Simulation summary

orthorhombic GeVTe$_4$ (Cmc2$_1$); r2SCAN+rVV10; in-plane electron mass: 1.1 mₑ; conduction-band density-of-states effective mass: 1.9 mₑ; effective DOS N$_c$ (T = 300 K): 6.5e+19 cm^-3; separation between the lowest conduction band and the next one of the same spin: 0.05 eV; m$_h$*: 1.1 mₑ; hole effective mass parallel to the layers: 0.73 mₑ
monoclinic PtGeS$_4$ (P2/m); r2SCAN+rVV10; in-plane electron mass: 0.57 mₑ; conduction-band density-of-states effective mass: 1.6 mₑ; effective DOS N$_c$ (T = 300 K): 5.2e+19 cm^-3; ΔE to next CB: 0.85 eV; m$_h$*: 0.96 mₑ; hole effective mass parallel to the layers: 2.2 mₑ
monoclinic MgCd$_5$Cl$_{12}$ (C2/m); r2SCAN+rVV10; in-plane electron mass: 0.38 mₑ; conduction-band density-of-states effective mass: 0.40 mₑ; effective DOS N$_c$ (T = 300 K): 6.3e+18 cm^-3; ΔE to next CB: 0.77 eV; m$_h$*: 7.5 mₑ; hole effective mass parallel to the layers: 8.4 mₑ
triclinic Pd$_2$OF$_2$ (P1); r2SCAN; in-plane electron mass: 1.9 mₑ; conduction-band density-of-states effective mass: 3.7 mₑ; effective DOS N$_c$ (T = 300 K): 1.8e+20 cm^-3; ΔE to next CB: 0.78 eV; m$_h$*: 3.8 mₑ; hole effective mass parallel to the layers: 4.4 mₑ
monoclinic SnN$_2$S$_2$ (C2/m); r2SCAN+rVV10; in-plane electron mass: 0.39 mₑ; conduction-band density-of-states effective mass: 2.3 mₑ; effective DOS N$_c$ (T = 300 K): 8.9e+19 cm^-3; ΔE to next CB: 2.36 eV; m$_h$*: 0.83 mₑ; hole effective mass parallel to the layers: 0.55 mₑ
triclinic Li$_2$Cu$_2$Br$_5$ (P$\bar{1}$); r2SCAN+rVV10; in-plane electron mass: 7.6 mₑ; conduction-band density-of-states effective mass: 5.2 mₑ; effective DOS N$_c$ (T = 300 K): 3e+20 cm^-3; separation between the lowest conduction band and the next one of the same spin: 3.50 eV; m$_h$*: 3.2 mₑ; hole effective mass parallel to the layers: 2.9 mₑ
orthorhombic C$_{10}$H$_{10}$AgClN$_4$O$_4$S (P2$_1$2$_1$2); r2SCAN+rVV10; in-plane electron mass: 4.3 mₑ; conduction-band density-of-states effective mass: 12 mₑ; effective DOS N$_c$ (T = 300 K): 1.1e+21 cm^-3; ΔE to next CB: 0.00 eV; m$_h$*: 13 mₑ; hole effective mass parallel to the layers: 9.7 mₑ
orthorhombic LiTl$_2$PS$_4$ (Fddd); r2SCAN+rVV10; in-plane electron mass: 0.62 mₑ; conduction-band density-of-states effective mass: 3.2 mₑ; effective DOS N$_c$ (T = 300 K): 1.4e+20 cm^-3; ΔE to next CB: 0.05 eV; m$_h$*: 1.5 mₑ; hole effective mass parallel to the layers: 1.1 mₑ
AuAsSe (P21/c); r2SCAN+rVV10; in-plane electron mass: 0.28 mₑ; conduction-band density-of-states effective mass: 0.55 mₑ; effective DOS N$_c$ (T = 300 K): 1e+19 cm^-3; ΔE to next CB: 0.34 eV; m$_h$*: 0.82 mₑ; hole effective mass parallel to the layers: 0.79 mₑ
monoclinic GaHTe (Cm); r2SCAN+rVV10; in-plane electron mass: 0.27 mₑ; conduction-band density-of-states effective mass: 0.93 mₑ; effective DOS N$_c$ (T = 300 K): 2.3e+19 cm^-3; ΔE to next CB: 0.42 eV; m$_h$*: 2.0 mₑ; hole effective mass parallel to the layers: 2.2 mₑ
triclinic Pb$_2$(AsF$_6$)(HF$_2$)F$_2$ (P$\bar{1}$); r2SCAN+rVV10; in-plane electron mass: 1.9 mₑ; conduction-band density-of-states effective mass: 3.8 mₑ; effective DOS N$_c$ (T = 300 K): 1.8e+20 cm^-3; ΔE to next CB: 1.36 eV; m$_h$*: 3.2 mₑ; hole effective mass parallel to the layers: 2.8 mₑ
monoclinic RbTl$_2$SF (P2$_1$/m); r2SCAN+rVV10; in-plane electron mass: 0.40 mₑ; conduction-band density-of-states effective mass: 1.0 mₑ; effective DOS N$_c$ (T = 300 K): 2.6e+19 cm^-3; ΔE to next CB: 0.51 eV; m$_h$*: 1.5 mₑ; hole effective mass parallel to the layers: 1.3 mₑ
monoclinic PbBiO$_2$(NO$_3$) (Cm); r2SCAN+rVV10; in-plane electron mass: 1.6 mₑ; conduction-band density-of-states effective mass: 1.6 mₑ; effective DOS N$_c$ (T = 300 K): 5e+19 cm^-3; ΔE to next CB: 0.20 eV; m$_h$*: 1.8 mₑ; hole effective mass parallel to the layers: 4.3 mₑ
monoclinic CoInCl$_6$ (C2); r2SCAN+U+rVV10; in-plane electron mass: 6.1 mₑ; conduction-band density-of-states effective mass: 5.2 mₑ; effective DOS N$_c$ (T = 300 K): 3e+20 cm^-3; ΔE to next CB: 0.08 eV; m$_h$*: 3.8 mₑ; hole effective mass parallel to the layers: 5.0 mₑ
NiAu2F8 (C2); r2SCAN+U+rVV10; in-plane electron mass: 1.6 mₑ; conduction-band density-of-states effective mass: 6.3 mₑ; effective DOS N$_c$ (T = 300 K): 3.9e+20 cm^-3; separation between the lowest conduction band and the next one of the same spin: 0.02 eV; m$_h$*: 9.0 mₑ; hole effective mass parallel to the layers: 25 mₑ
NaUCl4 (C2/m); r2SCAN+rVV10; in-plane electron mass: 2.2 mₑ; conduction-band density-of-states effective mass: 1.5 mₑ; effective DOS N$_c$ (T = 300 K): 4.7e+19 cm^-3; separation between the lowest conduction band and the next one of the same spin: 0.50 eV; energy distance to the bottom of the conduction band of opposite spin: 0.67 eV; m$_h$*: 9.9 mₑ
monoclinic TiTeSe$_4$ (P2/m); r2SCAN+rVV10; in-plane electron mass: 0.55 mₑ; conduction-band density-of-states effective mass: 3.3 mₑ; effective DOS N$_c$ (T = 300 K): 1.5e+20 cm^-3; ΔE to next CB: 0.00 eV; m$_h$*: 0.20 mₑ; hole effective mass parallel to the layers: 0.15 mₑ
monoclinic YbBrCl$_2$ (C2/m); r2SCAN+rVV10; in-plane electron mass: 24 mₑ; conduction-band density-of-states effective mass: 11 mₑ; effective DOS N$_c$ (T = 300 K): 8.9e+20 cm^-3; separation between the lowest conduction band and the next one of the same spin: 4.51 eV; m$_h$*: 2.4 mₑ; hole effective mass parallel to the layers: 2.2 mₑ